TiNiPt₂ (#123)
functional: r²SCAN
interband ε2 (0.5 eV): 15
interband ε2 (0.75 eV): 19
interband ε2 (1 eV): 39
interband ε2 (1.25 eV): 38
interband ε2 (1.5 eV): 36
interband ε2 (2 eV): 42

Sc2Rh3Al (Cmmm)
functional: r²SCAN
interband ε2 (0.5 eV): 91
interband ε2 (0.75 eV): 65
interband ε2 (1 eV): 43
interband ε2 (1.25 eV): 29
interband ε2 (1.5 eV): 24
interband ε2 (2 eV): 14

Ti₆CP₂ (#189)
functional: r²SCAN
interband ε2 (0.5 eV): 48
interband ε2 (0.75 eV): 49
interband ε2 (1 eV): 37
interband ε2 (1.25 eV): 41
interband ε2 (1.5 eV): 36
interband ε2 (2 eV): 30

MgTi5Ir6 (Immm)
functional: r²SCAN
interband ε2 (3 eV): 25
interband ε2 (5 eV): 13

Sc4GeCBi (Cmcm)
functional: r²SCAN
interband ε2 (3 eV): 13
interband ε2 (5 eV): 8.7

Y₄GeSe₃ (#139)
functional: r²SCAN
interband ε2 (3 eV): 6.7
interband ε2 (5 eV): 7.0

Sc₄CoGe₈ (#25)
functional: r²SCAN
interband ε2 (0.5 eV): 90
interband ε2 (0.75 eV): 55
interband ε2 (1 eV): 39
interband ε2 (1.25 eV): 26
interband ε2 (1.5 eV): 20
interband ε2 (2 eV): 20

LaAu4Zn9 (I4/mcm)
functional: r²SCAN
interband ε2 (3 eV): 15
interband ε2 (5 eV): 5.0

LaCu₂Zn₄ (#139)
functional: r²SCAN
interband ε2 (0.5 eV): 40
interband ε2 (0.75 eV): 35
interband ε2 (1 eV): 22
interband ε2 (1.25 eV): 39
interband ε2 (1.5 eV): 36
interband ε2 (2 eV): 23

MoRh₆In (#123)
functional: r²SCAN
interband ε2 (3 eV): 23
interband ε2 (5 eV): 6.3

Y6AgS5 (C2/m)
functional: r²SCAN
interband ε2 (3 eV): 2.9
interband ε2 (5 eV): 3.6

MgIr₅Zn₆ (#71)
functional: r²SCAN
interband ε2 (3 eV): 11
interband ε2 (5 eV): 6.3

TiNb2 (C2/m)
functional: r²SCAN
interband ε2 (0.5 eV): 163
interband ε2 (0.75 eV): 88
interband ε2 (1 eV): 50
interband ε2 (1.25 eV): 36
interband ε2 (1.5 eV): 28
interband ε2 (2 eV): 21

Ba₃Cu₂Al₇ (#166)
functional: r²SCAN
interband ε2 (0.5 eV): 78
interband ε2 (0.75 eV): 46
interband ε2 (1 eV): 39
interband ε2 (1.25 eV): 28
interband ε2 (1.5 eV): 25
interband ε2 (2 eV): 20

Sc₂HfGaC (#123)
functional: r²SCAN
interband ε2 (3 eV): 24
interband ε2 (5 eV): 9.4

MgZn2Al (Cmcm)
functional: r²SCAN
interband ε2 (0.5 eV): 30
interband ε2 (0.75 eV): 55
interband ε2 (1 eV): 59
interband ε2 (1.25 eV): 71
interband ε2 (1.5 eV): 55
interband ε2 (2 eV): 42

Au₃Ga (#63)
functional: r²SCAN
interband ε2 (3 eV): 7.0
interband ε2 (5 eV): 4.9

HfZr3Al8 (P3m1)
functional: r²SCAN
interband ε2 (3 eV): 20
interband ε2 (5 eV): 11

LaZr₂Ga₂ (#139)
functional: r²SCAN
interband ε2 (3 eV): 12
interband ε2 (5 eV): 7.3

Zr₂NiP (#11)
functional: r²SCAN
interband ε2 (3 eV): 14
interband ε2 (5 eV): 12

Ce₂PuO₄Te (#123)
functional: r2SCAN+U
interband ε2 (3 eV): 3.2
interband ε2 (5 eV): 5.9

BaBi₃ (#63)
functional: r2SCAN+rVV10
interband ε2 (0.5 eV): 112
interband ε2 (0.75 eV): 39
interband ε2 (1 eV): 17
interband ε2 (1.25 eV): 13
interband ε2 (1.5 eV): 12
interband ε2 (2 eV): 7.9

Sc₆Ge₂SeS₃ (#12)
functional: r²SCAN
interband ε2 (3 eV): 8.4
interband ε2 (5 eV): 6.9

CaRuGa (#129)
functional: r²SCAN
interband ε2 (0.5 eV): 6.5
interband ε2 (0.75 eV): 6.1
interband ε2 (1 eV): 7.0
interband ε2 (1.25 eV): 10
interband ε2 (1.5 eV): 13
interband ε2 (2 eV): 14

Sr2MgIn4Ga3 (P-4m2)
functional: r²SCAN
interband ε2 (0.5 eV): 35
interband ε2 (0.75 eV): 26
interband ε2 (1 eV): 25
interband ε2 (1.25 eV): 25
interband ε2 (1.5 eV): 28
interband ε2 (2 eV): 30

Ni3Al7 (Im-3m)
functional: r²SCAN
interband ε2 (0.5 eV): 83
interband ε2 (0.75 eV): 45
interband ε2 (1 eV): 34
interband ε2 (1.25 eV): 21
interband ε2 (1.5 eV): 18
interband ε2 (2 eV): 35

Ni₂ZnSi₂ (#164)
functional: r²SCAN
interband ε2 (3 eV): 13
interband ε2 (5 eV): 12

CaMgCu₂ (#166)
functional: r²SCAN
interband ε2 (0.5 eV): 70
interband ε2 (0.75 eV): 39
interband ε2 (1 eV): 18
interband ε2 (1.25 eV): 10
interband ε2 (1.5 eV): 6.7
interband ε2 (2 eV): 4.8

sodium thallide (#63)
functional: r²SCAN
interband ε2 (0.5 eV): 68
interband ε2 (0.75 eV): 48
interband ε2 (1 eV): 39
interband ε2 (1.25 eV): 22
interband ε2 (1.5 eV): 14
interband ε2 (2 eV): 6.4

In2Sn2Bi3 (Cmmm)
functional: r2SCAN+rVV10
interband ε2 (0.5 eV): 139
interband ε2 (0.75 eV): 90
interband ε2 (1 eV): 63
interband ε2 (1.25 eV): 44
interband ε2 (1.5 eV): 30
interband ε2 (2 eV): 16

Y6Sn2SbTe3 (C2/m)
functional: r2SCAN+rVV10
interband ε2 (0.5 eV): 0.89
interband ε2 (0.75 eV): 2.7
interband ε2 (1 eV): 7.6
interband ε2 (1.25 eV): 11
interband ε2 (1.5 eV): 12
interband ε2 (2 eV): 11

Ru₃Pt (#187)
functional: r²SCAN
interband ε2 (3 eV): 27
interband ε2 (5 eV): 8.1